Q: What does DFT-PBE give for YScSb4 in Amm2?
A: The unit cell volume is 313.1 Å³ and the number of formula units Z is 2.

Task: estimate the DFT-r2SCAN result for Ce2VO2Se2 in C2/m.
Answer: unit cell volume (14 atoms) 272.7 Å³

Q: What does DFT-HSE06 give for VInPF6 in P3?
A: The unit cell volume is 212.5 Å³, the number of formula units Z is 1 and the volume per atom is 23.61 Å³.

Task: estimate the MACE-MPA-0 (machine-learned potential) result for HfSnO4 in P-4m2.
Answer: unit cell volume 69.04 Å³ and number of formula units Z 1

Q: What does PET-OMAD-S (machine-learned potential) give for HgZn3Se3Te in Pmm2?
A: The unit cell volume is 202.0 Å³ and the number of atoms in the cell is 8.

Task: estimate the r²SCAN+rVV10 result for MoCoGe in Pnma.
Answer: unit cell volume 156.9 Å³, number of formula units Z 4 and volume per atom 13.07 Å³

Q: What does HSEsol give for CsTl2F3 in Cmcm?
A: The unit cell volume (24 atoms) is 625.9 Å³.

Q: What does CHGNet 0.3.0 (machine-learned potential) give for ferroelectric LiTaO3 in R3c?
A: The unit cell volume (hexagonal axes) is 328.1 Å³, the number of formula units Z is 6 and the volume per atom is 10.94 Å³.